DFT results

AuNpCl₆ (#2) / r2SCAN+rVV10 / energy separation to the next valence band of the same spin: 0.01 eV
zirconium silicon hafnium oxide glass (Zr₀.₆₃Si₀.₂₉Hf₀.₀₈O₂) / r2SCAN+rVV10 (remark: a learned potential made the glass) / mass per unit volume: 4.90 g/cm^3
HfInSe₂ (#160), neutral vacancy on the Se sublattice (site 1 of 2), 28-atom cell / GGA-PBEsol / mean outward relaxation of the nearest neighbours around the defect: -0.017 Å / largest atomic shift in the host crystal: 0.380 Å
Ba₆Ca₂RuIr₃O₁₈ (#8) / r²SCAN / RMS atomic displacement (Ru, a axis, 298 K): 0.069 Å / r.m.s. amplitude of vibration of ruthenium parallel to the b axis at 298 K: 0.068 Å / root mean square atomic displacement (Ru, ∥ c, 298 K): 0.074 Å / RMS atomic displacement (Ir, a axis, 298 K): 0.067 Å / r.m.s. amplitude of vibration of iridium parallel to the b axis at 298 K: 0.066 Å / root mean square atomic displacement (Ir, ∥ c, 298 K): 0.071 Å
rutile vanadium(IV) oxide, +3% shear strain between [001] and [100] / PBEsol+U (remark: doubtful: the cells may be in different spin or electronic states, so their differences needn't come from the stated change) / calculated E_g: 0.46 eV [experiment: unstrained VO2 (monoclinic): band gap = 0.6 eV (semiconducting phase, approximate value)]
chlorine in an interstitial site at the 4H-SiC(000-1)/TiC(111) interface, 3.05×10¹⁴ per cm² / r²SCAN (remark: the cell has a built-in field; a lone dopant may differ; an idealized interface; this method failed its lab check on Si and Ge) / Φ_Bn: 0.72 eV / valence-band Schottky barrier: 1.88 eV
CsRbTeF₆ (#143), +1% biaxial strain in the (0001) plane, other dimensions held / vdW-DF3-opt1 / calculated E_g: 3.88 eV
Li₂Au₂SeS (#12), -0.5% biaxial strain in the (010) plane / HSE (remark: doubtful: two programs disagree under PBEsol) / calculated E_g: 1.80 eV